α-SnSe [Pnma] by r²SCAN+rVV10 → conventional cell volume 218.3 Å³, number of atoms in the cell 8
InAl$_3$P$_3$N [Pmm2, No. 25] by GFN1-xTB (tight binding) → conventional cell volume 161.8 Å³, number of formula units Z 1
Sr$_4$Bi$_2$O [I4/mmm, No. 139] by r2SCAN → conventional cell volume 443.1 Å³, number of formula units Z 2
WMoRuCo [Pmm2, No. 25] by PBEsol → conventional cell volume 54.52 Å³, number of atoms in the cell 4
Na$_9$Pb$_4$ [Cmcm, No. 63] by PBEsol → conventional cell volume 1512 Å³, number of formula units Z 4
Ti$_5$Al$_2$C$_3$ MAX phase by PBEsol → conventional cell volume (hexagonal axes, 30 atoms) 387.5 Å³
LaTiPb [P6$_3$/mmc, No. 194] by PBE → conventional cell volume 157.8 Å³, number of atoms in the cell 6
Ni3Ag3Sn2 [Pmm2] by PET-OMat-S (machine-learned potential) → conventional cell volume (8 atoms) 128.8 Å³, volume per atom 16.11 Å³
LiY3Si2O8F2 [C2/c] by r2SCAN → conventional cell volume 754.6 Å³, number of formula units Z 4, volume per atom 11.79 Å³
Cs$_2$ScI$_5$ [P4/mmm, No. 123] by BLYP → conventional cell volume (Z = 1) 468.7 Å³
MgCdS2 [I-42d] by GAM → conventional cell volume 396.8 Å³, number of atoms in the cell 16
In$_2$GaAlP$_4$ [Cm, No. 8] by PBE → conventional cell volume 376.0 Å³, number of formula units Z 2, volume per atom 23.50 Å³